Computed values

crystal  space group  case  theory  result  expt.
Ba2In2Pd3PtTl2 (013) surface  Pm, No. 6  -  DFT-r2SCAN  surface energy 0.71 J/m2  -
ordered CdGe0.5Si0.5P2  I-4, No. 82  p-type carriers  HSE06+SOC  highest power factor over relaxation time (300 K) 16 ×10¹⁰ W/(m K² s); highest power factor over relaxation time (600 K) 47 ×10¹⁰ W/(m K² s); highest power factor over relaxation time (900 K) 71 ×10¹⁰ W/(m K² s)  -
K3La(AsO4)2  P21  -  DFT-r2SCAN  largest Pockels coefficient 0.85 pm/V; largest n3r 4.30 pm/V; largest n3r over the permittivity along the field 0.34 pm/V  -
Ag7Al2Ca3  R-3m, No. 166  -  DFT-r2SCAN  plasma frequency 4.27 eV; rms Fermi velocity 6.07 ×10⁵ m/s; resistivity times mean free path 18.0 ×10⁻¹⁶ Ω m²; lowest plasma frequency 3.93 eV; highest plasma frequency 4.87 eV; resistivity times mean free path along best axis 14.5 ×10⁻¹⁶ Ω m²  -
Ni2Co3O8  P-1  -  r²SCAN+U  mean phonon frequency 431 cm-1; Debye temperature of the mean phonon frequency 827 K; widest phonon gap 17 cm-1; zero point energy 80.1 meV/atom; isochoric specific heat at 298 K 0.534 J/(g K)  -
Cr2Hf2N5Ti  Imm2, No. 44  -  v2-sregTM  net magnetic moment 0.45 μB/atom  -
PdPt2Ti2  P4/mbm, No. 127  -  DFT-r2SCAN  states at the Fermi level per eV per atom of its element (Ti 3d) 0.71; states at the Fermi level per eV per atom of its element (Pd 4d) 0.30; states at the Fermi level per eV per atom of its element (Pt 5d) 0.17  -
Mg2Rh6C  Fm-3m  -  DFT-r2SCAN  absorption of a small sphere in water (400 to 700 nm) 18 μm²/μm³; absorption of a small sphere in water (700 to 1350 nm) 3.0 μm²/μm³  -
CrO(SeO4)  P-1  -  r²SCAN and PBEsol+U  electronic permittivity 13.8; ionic permittivity 6.95; refractive index 3.71; birefringence 3.593; reflectance below the gap 0.331; electronic polarisability 16.4 Å³ per formula unit  -
O4TeZn  Pnc2, No. 30  -  DFT-r2SCAN  elastic constant (C44) 134 GPa; elastic constant (C55) 48.8 GPa; elastic constant (C66) 75.6 GPa  -
antifluorite magnesium plumbide  -  -  LAK  elastic constant C33 64.9 GPa; elastic constant C44 31.1 GPa; elastic constant C66 31.1 GPa  C44 = 30.9 GPa
Hf3Pt4Sc  Pm, No. 6  -  DFT-r2SCAN  unscreened plasma energy of free electrons 3.30 eV; least unscreened plasma energy over polarisations 3.15 eV; lowest plasmon 13.51 eV; sunlight absorbed by an opaque piece 47 %; daylight through a 10 nm film 26 %; width of hyperbolic range 0.00 eV  -
PtSe6Ta2  C2/m, No. 12  -  r²SCAN+rVV10  elastic constant (C44) 16.1 GPa; elastic constant (C55) 15.9 GPa; elastic constant (C66) 10.4 GPa; elastic constant (C15) 4.8 GPa; elastic constant (C25) 2.4 GPa; elastic constant (C35) 14.1 GPa  -
B2Fe5NbTi2  P4/mbm, No. 127  -  DFT-r2SCAN  mean Bader basin volume (Ti) 9.2 Å³; mean Bader basin volume (Nb) 12.9 Å³; mean Bader basin volume (Fe) 12.2 Å³; mean Bader basin volume (B) 8.3 Å³  -
S4SnSr2  Ama2, No. 40  strontium on the tin site (SrSn), in the growth that favours it most  r²SCAN+rVV10 with HSE06 band edges  formation energy with Fermi level in mid gap 3.04 eV  -
Ca2In–4H-SiC (0001) interface  -  -  DFT-r2SCAN  interface energy 1.35 J/m²  -
La2Pd2RhScSn3  Amm2, No. 38  -  DFT-r2SCAN  states at the Fermi level 0.43 per eV per atom  -
LaCO  C2/m  holes  HSE06+SOC  Seebeck coefficient at 600 K (doping 1e+18 per cm³) 736 μV/K; Seebeck coefficient at 600 K (doping 1e+19 per cm³) 538 μV/K; Seebeck coefficient at 600 K (doping 1e+20 per cm³) 341 μV/K; Seebeck coefficient at 600 K (doping 1e+21 per cm³) 157 μV/K  -
C15 Cr2Nb (100) surface  Fd-3m, No. 227  terminated by half a layer of Cr over Nb  DFT-r2SCAN  work function 4.19 eV  -
Nb2PdTe4  C2/m  -  DFT-r2SCAN  elastic constant (C46) -2.2 GPa  -
alpha-magnesium pyrophosphate  -  -  DFT-r2SCAN  electron Frohlich coupling 2.16; electron polaron binding 180 meV; electron polaron mass 0.74 m_e; hole Frohlich coupling 6.07; mean longitudinal polar phonon 81 meV  -
Fe3Ni2  P4/mmm  -  DFT-r2SCAN  plasma frequency 6.80 eV; rms Fermi velocity 5.46 ×10⁵ m/s; resistivity times mean free path 7.39 ×10⁻¹⁶ Ω m²; lowest plasma frequency 6.48 eV; highest plasma frequency 6.95 eV; resistivity times mean free path along best axis 6.22 ×10⁻¹⁶ Ω m²  -
ordered InAs0.2Sb0.8  R3m, No. 160  -  revTPSS  density of states within about 0.2 eV of the Fermi level 0.044 states/eV per atom  -
KCrOsO6  P312  -  DFT-r2SCAN  volume 14.7 Å³/atom  -